Computed values

* V4W3Ru2 (P-3m1): r2SCAN meta-GGA E_f -0.19 eV/atom
* rhombohedral Sc6PoO12 (R-3): HSE06 hybrid DFT calculated smallest valence-to-conduction band separation at the same k-point 3.39 eV, calculated band gap with SOC 3.43 eV, calculated SOC-corrected minimum direct gap 3.43 eV
* rhombohedral ZnNiAl4O8 (R3m): r²SCAN+U average spin moment m_s per Ni site including the moments it induces 2 Bohr magnetons
* tetragonal Ti4MnIr3 (I4/mmm): r2SCAN meta-GGA bulk modulus B_0 221 GPa